Calculated properties

| Crystal | Space group | Method | Remark | Result |
|---|---|---|---|---|
| CaMg2AgAu4 | R-3m | DFT (r2SCAN) | - | elastic constant C11 124 GPa; elastic constant C12 69.3 GPa; elastic constant C13 46.4 GPa; elastic constant C33 43.2 GPa; elastic constant C44 21.8 GPa; elastic constant C14 -18.1 GPa |
| TiNb3V8 | P3m1 | DFT (r2SCAN) | - | elastic constant C11 228 GPa; elastic constant C12 172 GPa; elastic constant C13 156 GPa; elastic constant C33 247 GPa; elastic constant C44 24.0 GPa; elastic constant C14 -2.6 GPa |
| SrAuCrTe3 | P21/m | r2SCAN+rVV10 | - | elastic constant C44 22.1 GPa; elastic constant C55 17.3 GPa; elastic constant C66 35.1 GPa; elastic constant C15 -5.7 GPa; elastic constant C25 -3.2 GPa; elastic constant C35 8.5 GPa |
| Sc10Ga3Te3 | P-62m | DFT (r2SCAN) | - | elastic constant C11 157 GPa; elastic constant C12 59.9 GPa; elastic constant C13 38.0 GPa; elastic constant C33 130 GPa; elastic constant C44 51.9 GPa |
| Nb2VTe4 | C2/m | DFT (r2SCAN) | - | elastic constant C44 44.2 GPa; elastic constant C55 36.4 GPa; elastic constant C66 38.5 GPa; elastic constant C15 -9.0 GPa; elastic constant C25 9.8 GPa; elastic constant C35 4.7 GPa |
| Ca2Ir5Si4 | Fmmm | DFT (r2SCAN) | - | elastic constant C11 335 GPa; elastic constant C12 64.0 GPa; elastic constant C13 130 GPa; elastic constant C22 219 GPa; elastic constant C23 115 GPa |
| BaTeS3 | Pna21 | r2SCAN+rVV10 | - | elastic constant C11 42.5 GPa; elastic constant C12 24.2 GPa; elastic constant C13 16.4 GPa; elastic constant C22 35.9 GPa; elastic constant C23 21.3 GPa; elastic constant C33 68.6 GPa |
| AgMgZn2Se4 | I-42m | r2SCAN+rVV10 | elastically unstable | elastic constant C11 54.0 GPa; elastic constant C12 61.0 GPa; elastic constant C13 54.9 GPa; elastic constant C33 83.1 GPa; elastic constant C44 18.1 GPa; elastic constant C66 11.2 GPa |
| Mg2HfZn6 | Immm | DFT (r2SCAN) | elastically unstable | elastic constant C44 51.5 GPa; elastic constant C55 -18.1 GPa; elastic constant C66 54.6 GPa |
| Hf2ZrIn3 | Cmmm | DFT (r2SCAN) | - | elastic constant C11 157 GPa; elastic constant C12 84.8 GPa; elastic constant C13 75.2 GPa; elastic constant C22 157 GPa; elastic constant C23 74.5 GPa; elastic constant C33 157 GPa |
| TiTa2C3 | Immm | DFT (r2SCAN) | - | elastic constant C11 610 GPa; elastic constant C12 131 GPa; elastic constant C13 196 GPa; elastic constant C22 699 GPa; elastic constant C23 134 GPa; elastic constant C33 602 GPa |
| Mg6Rh5Pt | Immm | DFT (r2SCAN) | - | elastic constant C44 81.4 GPa; elastic constant C55 50.6 GPa; elastic constant C66 81.5 GPa |
| ScTi3Co4 | P4/mmm | DFT (r2SCAN) | - | elastic constant C11 258 GPa; elastic constant C12 91.5 GPa; elastic constant C13 87.3 GPa; elastic constant C33 259 GPa; elastic constant C44 82.6 GPa; elastic constant C66 87.6 GPa |
| MnSn4 | I4/mmm | DFT (r2SCAN) | - | elastic constant C11 87.7 GPa; elastic constant C12 42.3 GPa; elastic constant C13 32.8 GPa; elastic constant C33 96.1 GPa; elastic constant C44 20.1 GPa; elastic constant C66 35.6 GPa |
| Ti6VO12 | P-1 | r2SCAN+U | - | elastic constant C44 81.8 GPa; elastic constant C55 103 GPa; elastic constant C66 115 GPa; elastic constant C14 -5.8 GPa; elastic constant C15 -4.8 GPa; elastic constant C16 8.2 GPa |
| La4Ti5Si4O22 | C2/m | r2SCAN+U | - | elastic constant C44 48.6 GPa; elastic constant C55 90.0 GPa; elastic constant C66 87.1 GPa; elastic constant C15 -1.8 GPa; elastic constant C25 1.8 GPa; elastic constant C35 -1.5 GPa |
| BaHo2S4 | Pnma | r2SCAN+rVV10 | - | elastic constant C44 44.1 GPa; elastic constant C55 31.3 GPa; elastic constant C66 37.5 GPa |
| CsCo2S2 | I4/mmm | DFT (r2SCAN) | - | elastic constant C11 104 GPa; elastic constant C12 17.4 GPa; elastic constant C13 31.9 GPa; elastic constant C33 75.5 GPa; elastic constant C44 29.2 GPa; elastic constant C66 28.5 GPa |
| CuAlTeSe | Cc | DFT (r2SCAN) | - | elastic constant C44 40.2 GPa; elastic constant C55 40.5 GPa; elastic constant C66 19.2 GPa; elastic constant C15 -0.6 GPa; elastic constant C25 -0.1 GPa; elastic constant C35 -1.3 GPa |
| Ag3SiS4 | Pmn21 | DFT (r2SCAN) | - | elastic constant C44 10.8 GPa; elastic constant C55 13.5 GPa; elastic constant C66 7.0 GPa |
| CaHf(PO4)2 | C2/m | DFT (r2SCAN) | - | elastic constant C11 110 GPa; elastic constant C12 52.3 GPa; elastic constant C13 31.1 GPa; elastic constant C22 229 GPa; elastic constant C23 59.6 GPa; elastic constant C33 114 GPa |
| NaFe(SO4)2 | C2/m | r2SCAN+U | - | elastic constant C46 -9.8 GPa |
| BaAu2SnSe4 | I222 | r2SCAN+rVV10 and r2SCAN | - | elastic constant C44 7.1 GPa; elastic constant C55 12.8 GPa; elastic constant C66 17.9 GPa |
| cubic K2Sn2O3 | - | DFT (r2SCAN) | - | elastic constant C11 48.7 GPa; elastic constant C12 15.5 GPa; elastic constant C44 20.7 GPa |